Calculated properties

Formula, Symmetry, System, Method, Remark, Result
platinum tin sulfide PtSnS4, "C2/m, no. 12", holes, r2SCAN+SOC, -, thermopower S with 1e+18 carriers/cm³ at 600 K 649 μV K⁻¹; thermopower S with 1e+19 carriers/cm³ at 600 K 451 μV K⁻¹; thermopower S with 1e+20 carriers/cm³ at 600 K 256 μV K⁻¹; thermopower S with 1e+21 carriers/cm³ at 600 K 88 μV K⁻¹
Be2Ge2AsP3, "C2, no. 5", "As_{P}, 4c site at fractional coordinates (0.25, 0.26, 0.77), growth optimized for forming this defect", r2SCAN with HSE06 band edges, -, defect formation energy E^f for a mid-gap Fermi level 0.05 eV
TiWB, Cmcm, -, DFT-r2SCAN, -, atomic volume 12 A^3/atom
intermetallic Pt2Cu3Au2, "C2/m, no. 12", -, DFT-r2SCAN, -, DOS(E_F) 0.36 per eV per atom
intermetallic Cu2Au4Zn5, "P2/m, no. 10", -, DFT-r2SCAN, -, Cu 3d projected DOS at the Fermi level (states/eV per Cu atom) 0.079; Au 5d projected DOS at the Fermi level (states/eV per Au atom) 0.074; Zn 3d projected DOS at the Fermi level (states/eV per Zn atom) 0.004
intermetallic Ta3Rh7, "C2/m, no. 12", -, DFT-r2SCAN, -, free-carrier plasma energy without interband screening 3.80 eV; minimum Drude plasma frequency over polarization directions 2.96 eV; energy of the lowest plasmon mode 10.20 eV; α_s (opaque sample) 40 %; daylight transmission at 10 nm thickness 12 %; width of the hyperbolic frequency range 0.00 eV
Au3O2(CO3)2, P21/c, -, DFT-r2SCAN, -, vibrational Helmholtz free energy at 50 K 92 meV per atom; vibrational Helmholtz free energy at 100 K 89 meV per atom; vibrational Helmholtz free energy at 200 K 78 meV per atom; vibrational Helmholtz free energy at 298 K 61 meV per atom; vibrational Helmholtz free energy at 600 K -25 meV per atom; vibrational Helmholtz free energy at 1000 K -189 meV per atom
RhPd2Sb4, C2/m, -, DFT-r2SCAN, -, elastic stiffness C11 190 GPa; elastic stiffness C12 70.0 GPa; elastic stiffness C13 59.7 GPa; elastic stiffness C22 157 GPa; elastic stiffness C23 88.0 GPa; elastic stiffness C33 164 GPa
BaSb2O(BO3)2, "Pnma, no. 62", -, DFT-r2SCAN, -, K_0 27 GPa
Al4P3As, "I-42m, no. 121", -, HLE16, -, calculated band gap E_g 2.6 eV
vanadium cobalt silicide VCo2Si, "Fm-3m, no. 225", -, DFT-PBEsol, -, E_f -0.5 eV atom⁻¹
barium tin niobium oxide Ba6SnNb4O18, "R-3m, no. 166", at 300 kelvin, DFT-r2SCAN, -, percentage ratio of third-order to harmonic forces under classical thermal sampling 16; percentage of the inverse lifetime of heat-carrying phonons due to four-phonon collisions 13; coherence contribution to lattice thermal conductivity in percent 18
ruthenium platinum copper silicide RuPtCuSi, "F-43m, no. 216", -, DFT-r2SCAN, -, atomic volume 13 A^3/atom
scheelite-type zirconium orthogermanate, -, -, diffusion Monte Carlo on cohesion (with LDA's fixed nodes), -, DMC cohesive energy 6.36 eV atom⁻¹
sodium gold fluoride Na2AuF6, "P21/c, no. 14", -, DFT-r2SCAN, -, average on-site plus induced spin moment μ_s per Au 1 μ_B
Ba2MgB6O12, "R-3, no. 148", "V_{B}, growth conditions giving the lowest defect formation energy", r2SCAN with HSE06 band edges, -, defect formation energy E^f for a mid-gap Fermi level 2.92 eV
Sc8NSe4S3, "R-3m, no. 166", -, DFT-r2SCAN, -, Im ε_inter at ħω = 0.5 eV 55; Im ε_inter at ħω = 0.75 eV 26; Im ε_inter at ħω = 1 eV 22; Im ε_inter at ħω = 1.25 eV 16; Im ε_inter at ħω = 1.5 eV 13; Im ε_inter at ħω = 2 eV 7.0
C12H21N2NaS, "P-1, no. 2", -, r2SCAN+rVV10, -, K_0 12 GPa
CaBe(CO3)2, C2/c, -, DFT-r2SCAN, -, E_f -2.2 eV atom⁻¹
TiTaGeC, "P-6m2, no. 187", -, DFT-r2SCAN, -, per-atom electron population of the occupied Ge(4p) states 2.8; occupied Ge 4p band center relative to the Fermi level -3.61 eV; per-atom electron population of the occupied C(2p) states 3.3; occupied C 2p band center relative to the Fermi level -4.53 eV
lanthanum copper tin selenide La3CuSnSe7, "P63, no. 173", -4.5% uniaxial strain parallel to [11-20], DFT-PBEsol, -, lowest zone-center optical phonon frequency (negative if imaginary) 29.27 1/cm
InAl3AsSb3, "R3m, no. 160", -, DFT (LDA), -, hole conductivity effective mass (directional harmonic mean) 0.129 m0
titanium platinum antimonide Ti6PtSb, "Pm-3, no. 200", -, the RPA on formation and cohesion (on r2SCAN's orbitals), from hcp Ti, ΔE_f^RPA -0.52 eV atom⁻¹
tantalum niobium selenide TaNb2Se5, "P21/m, no. 11", -, r2SCAN+rVV10, the magnetic order is undecided, total magnetic moment per atom 0.1 μB/atom